DFT results

At the r²SCAN, from the Fermi surface level, TaWB2 (space group Amm2, no. 38) shows an average unscreened plasma frequency of 6.36 eV.

At the r²SCAN+U level, double perovskite La2ZnMnO6 shows a Bader volume averaged over La sites of 17.3 Å3, a Bader volume averaged over Zn sites of 8.0 Å3, a Bader volume averaged over Mn sites of 6.5 Å3 and a Bader volume averaged over O sites of 11.6 Å3.

At the DFT (r2SCAN) level, Nb5Ge2As (space group I4/mcm, no. 140) shows an electron occupation of the 4d subshell per niobium atom of 4.3, a centre of gravity of the occupied Nb 4d states with respect to the Fermi energy of -2.75 eV, an electron occupation of the 4s subshell per germanium atom of 1.2, a centre of gravity of the occupied Ge 4s states with respect to the Fermi energy of -10.14 eV, an electron occupation of the 4p subshell per germanium atom of 2.8 and a centre of gravity of the occupied Ge 4p states with respect to the Fermi energy of -4.22 eV.

At the DFT (r2SCAN) level, AcNiSn2 (space group Cmcm, no. 63) shows a plasma frequency of 3.90 eV, an RMS Fermi velocity of 5.70 ×10⁵ m/s, a ρλ of 19.9 ×10⁻¹⁶ Ω m², a plasma frequency along the direction where it is lowest of 3.14 eV, a largest principal plasma frequency of 4.27 eV and a resistivity–mean free path product along the best axis of 17.0 ×10⁻¹⁶ Ω m².

At the DFT (r2SCAN) level, Ni2PdAs (space group Cmcm, no. 63) shows a shear modulus of 45.9 GPa, a Young's modulus E of 127 GPa, a Poisson's ratio ν of 0.38, a mass density of 9.61 g cm⁻³, a B of 178 GPa and an elastic anisotropy (universal index) of 0.76.

At the DFT (r2SCAN) level, HfPd2Zn (space group Fm-3m, no. 225) shows a compression modulus of 165 GPa.

At the DFT (r2SCAN) level, CsY2Si2Te2 (space group P-3m1, no. 164) shows a mass density of 4.99 g cm⁻³, an atomisation energy per atom of 4.37 eV/atom and a total DOS at the Fermi energy of 0.23 per eV per atom.

At the DFT (PBEsol) level, SrLa2Se4 (space group Fd-3m, no. 227) shows a compression modulus of 44 GPa.